Computed values

DFT-HSE06 predicts that In$_2$Al$_5$P$_5$Sb$_2$ (R3m) (-3% uniaxial strain along [11-20]) has a computed smallest direct gap of 0.986 eV, an energy relative to the unstrained cell of 7.696 meV/atom and a uniaxial stress, positive in tension of -3.393 GPa. DFT-PBEsol gives MnFe$_2$PtNi$_4$ (P4/mmm) a lowest optical phonon at the zone centre (negative if imaginary) of 128.1 cm⁻¹. DFT-r2SCAN predicts that Sn$_3$GeSi$_2$ (C222$_1$) has an energy of formation of 0.11 eV per atom. r2SCAN+rVV10 predicts that SrCoB (P4/nmm) has an electrons outside the atoms per formula unit of 0.09.